{"formula": "LiCaAcSe3", "sg": "P21/m, no. 11", "xc": "r2SCAN+rVV10", "density-of-states mass of conduction electrons [m_e]": 0.87, "effective density of states in the conduction band at 300 K [cm⁻³]": 2e+19, "energy separation to the next conduction band [eV]": 0.27, "hole effective mass m_p* [m_e]": 0.98, "effective hole mass for density of states calculations [m_e]": 1.2, "VB effective density of states at 300 K [cm⁻³]": 3.2e+19}
{"formula": "TiCr2RuC2", "sg": "P63/mmc, no. 194", "xc": "PET-OMat-S (machine-learned potential)", "frequency of the lowest Γ-point optical mode (negative values denote imaginary frequencies) [cm-1]": 49.03}
{"formula": "Bi2O2S", "sg": "P-3m1, no. 164", "case": "valence-band holes", "xc": "HSE06+SOC", "S (900 K, doping 1e+18 cm⁻³) [uV/K]": 766, "S (900 K, doping 1e+19 cm⁻³) [uV/K]": 568, "S (900 K, doping 1e+20 cm⁻³) [uV/K]": 371, "S (900 K, doping 1e+21 cm⁻³) [uV/K]": 185}
{"formula": "SnSi2Ge3", "sg": "P-4m2", "case": "neutral Si vacancy (site 2 of 2), 24-atom cell", "xc": "r2SCAN+rVV10", "calculated HOMO-LUMO energy gap ΔE_HL [eV]": 0.000}
{"formula": "GaN", "case": "V_N-O_N complex", "xc": "HSE06", "metastable (3+/4+) CTL above the VBM [eV]": 0.12, "metastable (3+/4+) CTL below the CBM [eV]": 3.08}
{"formula": "anti-CdI2-type Ti2O", "sg": "P-3m1", "case": "+6.75% shear strain between [0001] and [1-100]", "xc": "LDA", "calculated E_g [eV]": 0.0}
{"formula": "Ti3GeO8", "sg": "C222, no. 21", "case": "F_O, 8l site at (0.25, 0.46, 0.75), under the defect's most favorable growth conditions", "xc": "r2SCAN with HSE06 band edges", "remark": "further charges may be stable", "defect formation energy at the valence band maximum (q = +1) [eV]": -3.03}
{"formula": "AgBe3AlO5", "sg": "R3m, no. 160", "xc": "r²SCAN", "net magnetic moment μ [μB/atom]": 0.0}
{"formula": "Rb2PdBr2Cl2", "sg": "Pmm2, no. 25", "xc": "r2SCAN+rVV10", "V/N [Å³/atom]": 34}
{"formula": "Sc2HfWO", "sg": "P4/mmm", "xc": "CHGNet 0.3.0 (machine-learned potential)", "V/N [Å³/atom]": 17}
{"formula": "YAgS2", "sg": "P-421m, no. 113", "xc": "r²SCAN", "remark": "signs depend on the cell's orientation", "piezoelectric polarisation per unit strain, e14 [C/m2]": 0.10, "piezoelectric polarisation per unit strain, e36 [C/m2]": -0.30}
{"formula": "La8As4PSe3", "sg": "R-3m, no. 166", "xc": "r2SCAN+rVV10", "real part of the relative permittivity at 633 nm": 8.1, "imaginary part of the dielectric constant at a wavelength of 633 nm": 3.1}
{"formula": "RbLiO", "sg": "P4/nmm, no. 129", "xc": "LDA", "remark": "doubtful: it relaxed to a cell whose proportions differ from the given one's by over 8%", "frequency of the lowest Γ-point optical mode (negative values denote imaginary frequencies) [cm-1]": 80.17}
{"formula": "K2Ag4Se3", "sg": "C2/m, no. 12", "xc": "r²SCAN", "elastic constant C46 [GPa]": -1.7}
{"formula": "TmYO2(CN2)", "sg": "P3m1, no. 156", "xc": "r²SCAN", "electron effective mass in the ab plane [m_e]": 0.61, "electron effective mass along the c axis [m_e]": 1.4}
{"formula": "BeCdGe2P4", "sg": "I-4", "xc": "r²SCAN", "mean onsite force constant of the beryllium atoms [N/m]": 113, "mean onsite force constant of the cadmium atoms [N/m]": 125, "mean onsite force constant of the germanium atoms [N/m]": 211, "mean onsite force constant of the phosphorus atoms [N/m]": 190}
{"formula": "Rb3Ag3As2", "sg": "R-3m, no. 166", "xc": "r2SCAN+rVV10", "net magnetic moment μ [μB/atom]": 0.0}
{"formula": "RbPb2PuO6", "sg": "R3, no. 146", "xc": "HSE06", "calculated minimum direct band gap [eV]": 2.46}
{"formula": "Ba2NiN2", "sg": "Fmmm, no. 69", "xc": "r²SCAN", "E_f [eV/atom]": -0.6}
{"formula": "TiTa3O8", "sg": "Immm, no. 71", "xc": "PBEsol", "calculated E_g [eV]": 0.0}
{"formula": "Ca3BeON2", "sg": "P4/mmm, no. 123", "xc": "r²SCAN", "energy above the convex hull [meV/atom]": 10, "E_coh per atom [eV/atom]": 4.94, "ρ [g/cm³]": 2.89}
{"formula": "InSnAs", "sg": "F-43m, no. 216", "xc": "PBEsol+D3(BJ)", "frequency of the lowest Γ-point optical mode (negative values denote imaginary frequencies) [cm-1]": 66.11}
{"formula": "NbVSi4", "sg": "P2", "xc": "r²SCAN", "K_0 [GPa]": 184}
{"formula": "Zn3In2Se6", "sg": "R3, no. 146", "case": "Co_Zn", "xc": "r2SCAN+rVV10 with HSE06 band edges", "(0/+) CTL above the VBM [eV]": 0.03, "(0/+) CTL below the CBM [eV]": 1.86}
{"formula": "ZnTaNi2", "sg": "P4/mmm, no. 123", "xc": "HSE06", "calculated E_g [eV]": 0.0}
{"formula": "Sr2Au4ZnAl3", "sg": "P-4m2, no. 115", "xc": "r²SCAN", "Zn NQCC (absolute value) [MHz]": 11.3, "max. NQR freq. (Zn) [MHz]": 3.40}
{"formula": "Ba2VN3", "sg": "Cmce", "case": "V vacancy, in the growth that favours it most", "xc": "r2SCAN with HSE06 band edges", "remark": "further charges may be stable", "defect formation energy at the valence band maximum (q = -4) [eV]": 11.90, "defect formation energy at the valence band maximum (q = -5) [eV]": 14.19}
{"formula": "Rb8PaO6", "sg": "R-3, no. 148", "xc": "r2SCAN+rVV10", "number of electrons in occupied 4p states per Rb atom": 5.9, "band center ε_4p − E_F of occupied Rb states [eV]": -11.73, "number of electrons in occupied 6d states per Pa atom": 1.7, "band center ε_6d − E_F of occupied Pa states [eV]": -2.68, "number of electrons in occupied 5f states per Pa atom": 1.5, "band center ε_5f − E_F of occupied Pa states [eV]": -1.76}
{"formula": "C11H15ClN2O3S", "sg": "P-1", "xc": "r2SCAN+rVV10", "V_zz at the S nucleus [×10²¹ V/m²]": 2.40, "S-site field-gradient asymmetry parameter": 0.32, "S NQCC (absolute value) [MHz]": 4.03, "max. NQR freq. (S) [MHz]": 2.05, "V_zz at the Cl nucleus [×10²¹ V/m²]": 33.6, "Cl-site field-gradient asymmetry parameter": 0.02}
{"formula": "Fr2H2Po", "sg": "C2/c, no. 15", "xc": "r2SCAN shifted to the HSE06 gap+SOC", "calculated absorption edge offset above E_g [eV]": 0.32, "direct-transition absorption onset at α = 10 × 10⁴ cm⁻¹ [eV]": 2.70, "direct absorption coefficient at 589 nm [per μm]": 0.00, "η_max of an ideal 0.5 μm thick solar cell (direct transitions only) [%]": 10.4}
{"formula": "MgAl2S4", "sg": "R-3m", "case": "interstitial S, in the growth that favours it most", "xc": "r2SCAN+rVV10 with HSE06 band edges", "remark": "further charges may be stable", "formation energy with the Fermi level at midgap [eV]": 1.67}
{"formula": "AgCu2F5", "sg": "Cmcm, no. 63", "xc": "r²SCAN", "K_0 [GPa]": 60}